First-principles data

HSE06 predicts that CdHgZn5Te7 (space group R3m) has a formation energy per atom of -0.55 eV atom⁻¹. r2SCAN gives magnesium orthogermanate (space group Imma) an RMS atomic displacement (Mg, a axis, 298 K) of 0.069 Å, a root-mean-square displacement of magnesium atoms along b at 298 K of 0.067 Å, a root mean square atomic displacement (Mg, ∥ c, 298 K) of 0.068 Å, an RMS atomic displacement (Ge, a axis, 298 K) of 0.064 Å, a root-mean-square displacement of germanium atoms along b at 298 K of 0.054 Å and a root mean square atomic displacement (Ge, ∥ c, 298 K) of 0.053 Å. r2SCAN gives GaNi₂Ca (space group P6₃/mmc) a formation energy per atom of -0.38 eV atom⁻¹. r2SCAN+D3(BJ)-ATM predicts that AlRuMo₂ (space group P4mm) has a formation energy per atom of -0.16 eV atom⁻¹. PBE0 gives N on O's site next to a vacancy of In in bixbyite In2O3 (space group Ia-3) a metastable transition level ε(+2/+1) measured from the VBM of 2.79 eV and a metastable transition level ε(+1/0) measured from the VBM of 2.74 eV. r2SCAN predicts that Gd2Co17 (space group R-3m) has a mean imaginary part of the interband dielectric function from 800 to 2500 nm of 53. DD-r2SCANH with spin-orbit coupling predicts that LaCsP₄O₁₂ (space group P2₁) (on the r2SCAN structure) has a calculated direct gap E_g^dir of 9.72 eV. r2SCAN gives LaScPt2Ga2 (space group P-3m1) an occupation n_5d per Pt atom of 8.9, a platinum 5d band centre (filled states only, Fermi level at zero) of -3.54 eV, an occupation n_4s per Ga atom of 1.2, a gallium 4s band centre (filled states only, Fermi level at zero) of -6.67 eV, an occupation n_4p per Ga atom of 2.3 and a gallium 4p band centre (filled states only, Fermi level at zero) of -2.76 eV. r2SCAN + spin-orbit coupling gives Sc₂TeSe₂ (space group Immm) (remark: The undoped crystal's own electrons and holes change the coefficient by 10 μV/K or more up to 10¹⁸ per cm³ at 900 K, and the second set's often at heavier doping and lower temperature too. Those values hang on the gap, and on giving electrons and holes the same relaxation time. r2SCAN usually makes a gap too narrow. HSE06 gives these bands a gap of 1.16 eV) a ratio of a-axis electrical conductivity to relaxation time at 600 K without doping of 0.0042 ×10¹⁸ per Ω m s, a ratio of a-axis electrical conductivity to relaxation time at 900 K without doping of 0.091 ×10¹⁸ per Ω m s, an intrinsic σ/τ along b at 600 K of 0.0023 ×10¹⁸ per Ω m s, an intrinsic σ/τ along b at 900 K of 0.053 ×10¹⁸ per Ω m s, a conductivity-to-relaxation-time ratio (undoped, c direction, 600 K) of 0.0025 ×10¹⁸ per Ω m s and a conductivity-to-relaxation-time ratio (undoped, c direction, 900 K) of 0.061 ×10¹⁸ per Ω m s. r2SCAN gives SrRuO3 (space group Pnma) a percent expansion of the a axis for 1% volume expansion of 0.38, a percent change in lattice parameter b per 1% change in volume of 0.32 and a percent change in lattice parameter c per 1% change in volume of 0.30. r2SCAN+rVV10 predicts that 3C-Ag(111) on top of tetragonal KAlF₄(001) (remark: this method failed a lab check: work of separation) has a work of separation per unit area of 0.187 J/m². PBEsol gives Ga₂AsSb (space group P4/nmm) (on the lattice of In2AsSb) a DOS within ~0.2 eV of E_F of 0.397 states/eV per atom.